First-principles data

[r2SCAN+U] Cs₂NaCeCl₆ (space group Fm3̄m): 11 component of the elastic stiffness tensor in Voigt notation = 41.5 GPa, 12 component of the elastic stiffness tensor in Voigt notation = 9.6 GPa, 44 component of the elastic stiffness tensor in Voigt notation = 8.4 GPa
[r2SCAN] Mg₃RhSn (space group Cmcm): 11 component of the elastic stiffness tensor in Voigt notation = 125 GPa, 12 component of the elastic stiffness tensor in Voigt notation = 36.8 GPa, 13 component of the elastic stiffness tensor in Voigt notation = 63.1 GPa, 22 component of the elastic stiffness tensor in Voigt notation = 133 GPa, 23 component of the elastic stiffness tensor in Voigt notation = 54.6 GPa, 33 component of the elastic stiffness tensor in Voigt notation = 92.0 GPa
[r2SCAN] Ba₂AgGa₂ (space group C2/m): 46 component of the elastic stiffness tensor in Voigt notation = -1.2 GPa
[r2SCAN] Sc₃SbSe₂ (space group C2/c): 44 component of the elastic stiffness tensor in Voigt notation = 62.3 GPa, 55 component of the elastic stiffness tensor in Voigt notation = 64.1 GPa, 66 component of the elastic stiffness tensor in Voigt notation = 47.8 GPa, 15 component of the elastic stiffness tensor in Voigt notation = -23.9 GPa, 25 component of the elastic stiffness tensor in Voigt notation = 22.9 GPa, 35 component of the elastic stiffness tensor in Voigt notation = 0.1 GPa